Simulation summary

r2SCAN run on Bi2 O6 Zn1 [P-31m, no. 162] finished: average frequency weighted by the Bi partial VDOS = 148 cm⁻¹, average frequency weighted by the Zn partial VDOS = 123 cm⁻¹, average frequency weighted by the O partial VDOS = 407 cm⁻¹
r²SCAN+rVV10 run on Cd1 Hg1 Te2 [P-4m2, no. 115] finished: average frequency weighted by the Hg partial VDOS = 58 cm⁻¹, average frequency weighted by the Cd partial VDOS = 94 cm⁻¹, average frequency weighted by the Te partial VDOS = 108 cm⁻¹
r2SCAN run on Lu1 O8 Rb1 S2 [P2/c, no. 13] finished: average frequency weighted by the Rb partial VDOS = 78 cm⁻¹, average frequency weighted by the Lu partial VDOS = 130 cm⁻¹, average frequency weighted by the S partial VDOS = 690 cm⁻¹, average frequency weighted by the O partial VDOS = 512 cm⁻¹
r²SCAN+rVV10 run on As3 Ba2 Zn2 [C2/m, no. 12] finished: ⟨ωph⟩ = 123 cm⁻¹, ΘD from the first moment of the phonon DOS = 236 K, width of the largest phonon bandgap = 21 cm⁻¹, ZPE = 22.9 meV per atom, constant-volume specific heat capacity at 298 K = 0.268 kJ/(kg K)
r2SCAN run on α-Na2B12H12 finished: average frequency weighted by the Na partial VDOS = 126 cm⁻¹, average frequency weighted by the B partial VDOS = 722 cm⁻¹, average frequency weighted by the H partial VDOS = 1387 cm⁻¹
r2SCAN run on O2 Ta1 [I4_1/a, no. 88] finished: average frequency weighted by the Ta partial VDOS = 176 cm⁻¹, average frequency weighted by the O partial VDOS = 450 cm⁻¹
r2SCAN run on F1 Gd1 O4 S1 [Pnma, no. 62] finished: average frequency weighted by the Gd partial VDOS = 139 cm⁻¹, average frequency weighted by the S partial VDOS = 700 cm⁻¹, average frequency weighted by the O partial VDOS = 511 cm⁻¹, average frequency weighted by the F partial VDOS = 252 cm⁻¹
r2SCAN run on SrYO(BO3) [Pnma] finished: average frequency weighted by the Sr partial VDOS = 150 cm⁻¹, average frequency weighted by the Y partial VDOS = 191 cm⁻¹, average frequency weighted by the B partial VDOS = 882 cm⁻¹, average frequency weighted by the O partial VDOS = 449 cm⁻¹
r2SCAN run on O9 P2 Te2 [Cc, no. 9] finished: average frequency weighted by the P partial VDOS = 630 cm⁻¹, average frequency weighted by the Te partial VDOS = 174 cm⁻¹, average frequency weighted by the O partial VDOS = 483 cm⁻¹
r2SCAN run on Nb2NiRuSn2 [I-42d] finished: average frequency weighted by the Nb partial VDOS = 182 cm⁻¹, average frequency weighted by the Ni partial VDOS = 212 cm⁻¹, average frequency weighted by the Ru partial VDOS = 198 cm⁻¹, average frequency weighted by the Sn partial VDOS = 154 cm⁻¹
r²SCAN+rVV10 run on Cd2 S1 Se2 Zn1 [Cmc2_1, no. 36] finished: average frequency weighted by the Cd partial VDOS = 100 cm⁻¹, average frequency weighted by the Zn partial VDOS = 146 cm⁻¹, average frequency weighted by the Se partial VDOS = 152 cm⁻¹, average frequency weighted by the S partial VDOS = 259 cm⁻¹
r2SCAN run on As1 Li1 Sr1 [Pnma, no. 62] finished: average frequency weighted by the Li partial VDOS = 307 cm⁻¹, average frequency weighted by the Sr partial VDOS = 109 cm⁻¹, average frequency weighted by the As partial VDOS = 127 cm⁻¹
r²SCAN+rVV10 run on Nb2 Te3 [C2/m, no. 12] finished: average frequency weighted by the Nb partial VDOS = 161 cm⁻¹, average frequency weighted by the Te partial VDOS = 128 cm⁻¹
r²SCAN+U+rVV10 run on F12 Ta2 V1 [P-1, no. 2] finished: average frequency weighted by the Ta partial VDOS = 178 cm⁻¹, average frequency weighted by the V partial VDOS = 268 cm⁻¹, average frequency weighted by the F partial VDOS = 325 cm⁻¹
r²SCAN+rVV10 run on In1 Sb1 Se1 [Cm, no. 8] finished: average frequency weighted by the In partial VDOS = 114 cm⁻¹, average frequency weighted by the Sb partial VDOS = 119 cm⁻¹, average frequency weighted by the Se partial VDOS = 128 cm⁻¹
r²SCAN+rVV10 run on Cd2 Hg1 Te3 [Cc, no. 9] finished: average frequency weighted by the Hg partial VDOS = 59 cm⁻¹, average frequency weighted by the Cd partial VDOS = 94 cm⁻¹, average frequency weighted by the Te partial VDOS = 108 cm⁻¹
r2SCAN run on antiperovskite Ca3GeN finished: average frequency weighted by the Ca partial VDOS = 174 cm⁻¹, average frequency weighted by the Ge partial VDOS = 93 cm⁻¹, average frequency weighted by the N partial VDOS = 372 cm⁻¹
r2SCAN run on Ca1 O5 Sr4 [I4/m, no. 87] finished: average frequency weighted by the Sr partial VDOS = 149 cm⁻¹, average frequency weighted by the Ca partial VDOS = 205 cm⁻¹, average frequency weighted by the O partial VDOS = 306 cm⁻¹
r2SCAN run on CuCrSe2 [R3m] finished: average frequency weighted by the Cu partial VDOS = 117 cm⁻¹, average frequency weighted by the Cr partial VDOS = 211 cm⁻¹, average frequency weighted by the Se partial VDOS = 159 cm⁻¹
r²SCAN+rVV10 run on BaSrMgSbP [Cmc21] finished: average frequency weighted by the Ba partial VDOS = 81 cm⁻¹, average frequency weighted by the Sr partial VDOS = 115 cm⁻¹, average frequency weighted by the Mg partial VDOS = 219 cm⁻¹, average frequency weighted by the Sb partial VDOS = 103 cm⁻¹, average frequency weighted by the P partial VDOS = 209 cm⁻¹
r2SCAN run on Ca4 O1 P1 Sb1 [I4mm, no. 107] finished: average frequency weighted by the Ca partial VDOS = 178 cm⁻¹, average frequency weighted by the Sb partial VDOS = 103 cm⁻¹, average frequency weighted by the P partial VDOS = 194 cm⁻¹, average frequency weighted by the O partial VDOS = 361 cm⁻¹
r²SCAN+U run on Ni1 O4 Sc1 Zn1 [C2/c, no. 15] finished: average frequency weighted by the Zn partial VDOS = 179 cm⁻¹, average frequency weighted by the Ni partial VDOS = 282 cm⁻¹, average frequency weighted by the Sc partial VDOS = 286 cm⁻¹, average frequency weighted by the O partial VDOS = 447 cm⁻¹
r2SCAN run on Ni2 Sn1 Ti2 [P4_2/mnm, no. 136] finished: average frequency weighted by the Ti partial VDOS = 203 cm⁻¹, average frequency weighted by the Ni partial VDOS = 187 cm⁻¹, average frequency weighted by the Sn partial VDOS = 137 cm⁻¹
r2SCAN run on Ca1 La2 O6 Rh1 [P2_1/c, no. 14] finished: average frequency weighted by the Ca partial VDOS = 269 cm⁻¹, average frequency weighted by the La partial VDOS = 121 cm⁻¹, average frequency weighted by the Rh partial VDOS = 256 cm⁻¹, average frequency weighted by the O partial VDOS = 377 cm⁻¹
r²SCAN+rVV10 run on Sr3Sb2O [Cmcm] finished: average frequency weighted by the Sr partial VDOS = 118 cm⁻¹, average frequency weighted by the Sb partial VDOS = 83 cm⁻¹, average frequency weighted by the O partial VDOS = 349 cm⁻¹
r²SCAN+rVV10 run on NH3BH3 [Cmc21] finished: average frequency weighted by the N partial VDOS = 629 cm⁻¹, average frequency weighted by the H partial VDOS = 1550 cm⁻¹, average frequency weighted by the B partial VDOS = 625 cm⁻¹
r2SCAN run on ZrO2 [Pnma] finished: average frequency weighted by the Zr partial VDOS = 232 cm⁻¹, average frequency weighted by the O partial VDOS = 458 cm⁻¹
r²SCAN+rVV10 run on In3Se4 [R-3m] finished: average frequency weighted by the In partial VDOS = 104 cm⁻¹, average frequency weighted by the Se partial VDOS = 130 cm⁻¹
r²SCAN+rVV10 run on KGaCl4 [Pnna] finished: average frequency weighted by the K partial VDOS = 108 cm⁻¹, average frequency weighted by the Ga partial VDOS = 196 cm⁻¹, average frequency weighted by the Cl partial VDOS = 166 cm⁻¹
r2SCAN run on Na1 Nb1 S6 [Cc, no. 9] finished: average frequency weighted by the Na partial VDOS = 112 cm⁻¹, average frequency weighted by the Nb partial VDOS = 216 cm⁻¹, average frequency weighted by the S partial VDOS = 256 cm⁻¹
r²SCAN+rVV10 run on C2H6KN4O4P [Fdd2, no. 43] finished: average frequency weighted by the K partial VDOS = 108 cm⁻¹, average frequency weighted by the C partial VDOS = 1000 cm⁻¹, average frequency weighted by the P partial VDOS = 612 cm⁻¹, average frequency weighted by the O partial VDOS = 489 cm⁻¹, average frequency weighted by the N partial VDOS = 693 cm⁻¹, average frequency weighted by the H partial VDOS = 1734 cm⁻¹
r²SCAN+rVV10 run on Cu2 Ge1 Hg1 Se2 Te2 [C2, no. 5] finished: ⟨ωph⟩ = 129 cm⁻¹, ΘD from the first moment of the phonon DOS = 247 K, width of the largest phonon bandgap = 18 cm⁻¹, ZPE = 23.9 meV per atom, constant-volume specific heat capacity at 298 K = 0.236 kJ/(kg K)